Crystal  Space group  System  Method  Energy of formation of a 5 nm nanocrystal based on surface slabs optimised with an ML potential instead of DFT [eV/atom]
NaCuIn2S4  I-42m  face: (0 0 1)  PBEsol, with faces that a learned potential relaxed and DFT didn't  -0.548